Computed values

Crystal, Symmetry, Theory, Remark, Result
potassium iron oxide (K3FeO2), #92, r2SCAN, -, TN 9.8 K; magnetic transition temperature from mean-field theory (MFT) 15 K; Weiss constant θ -28 K; magnon bandwidth 3.1 meV; fastest spin-wave speed 1.3 km s⁻¹
magnesium manganese vanadium oxide (Mg14MnVO16), #47, r2SCAN, -, TN 96 K; magnetic transition temperature from mean-field theory (MFT) 244 K; Weiss constant θ -222 K; magnon bandwidth 47 meV; fastest spin-wave speed 16 km s⁻¹
lanthanum vanadium silicide (LaVSi3), #194, r2SCAN, "The state that began with all its spins parallel has lost its moments, and lies 71 meV per spin above this order in r2SCAN, which is far less than parallel spins do in the model. So its spins don't follow the model, and none of these values can be relied on", TN 574 K; magnetic transition temperature from mean-field theory (MFT) 977 K; magnon bandwidth 467 meV; fastest spin-wave speed 140 km s⁻¹; lowest magnon velocity 100 km s⁻¹
TiVSe3, R-3, r2SCAN, -, TN 216 K; magnetic transition temperature from mean-field theory (MFT) 361 K; Weiss constant θ -277 K; magnon bandwidth 71 meV; fastest spin-wave speed 25 km s⁻¹; lowest magnon velocity 17 km s⁻¹